r2SCAN+rVV10 gives In4GaBi2 (space group Cmmm) a mean net atomic charge of In from Bader analysis of 0.11 e, a mean net atomic charge of Ga from Bader analysis of -0.03 e and a mean net atomic charge of Bi from Bader analysis of -0.20 e. DFT-HSE06 gives Cs2Mn3S4 (space group Ibam) a calculated minimum direct energy gap of 3.59 eV.